First-principles data

Formula, Symmetry, Functional, Result
B3Ta, "C2/m, monoclinic", r2SCAN, tantalum 5d density of states at the Fermi energy per eV per tantalum atom 0.50; boron 2p density of states at the Fermi energy per eV per boron atom 0.080
Sr6PdPt2, P-31m, r2SCAN, N(EF) 0.47 per eV per atom
AuBa2In4Pd, "Amm2, orthorhombic", r2SCAN, reflectance (λ = 450 nm) 50 %; reflectance (λ = 550 nm) 52 %; reflectance (λ = 633 nm) 52 %; reflectance (λ = 650 nm) 52 %
YNi2(110)/germanium(110) junction, -, r2SCAN+rVV10, shortest distance across the interface 2.21 Å; potential step due to the interface dipole -0.519 eV
CsFe2Se3, Cmcm, HSE06, calculated Eg (direct) 2.25 eV
Rb3MgF6, I4/m, HSE06, calculated band gap Eg 0.27 eV
Ca2FN, "Fd-3m, cubic", r2SCAN, electron effective mass 0.47 m₀
BiCa2OSbSr2, "I4mm, tetragonal", r2SCAN+rVV10 shifted to the HSE06 gap, calculated excess of the optical onset over the energy gap 0.13 eV; optical absorption edge at 10 μm⁻¹ (direct transitions only) 2.39 eV; absorption coefficient at 589 nm from direct transitions 5.6 per μm; ideal solar cell efficiency for a 0.5 μm thick absorber with direct absorption only 28.3 %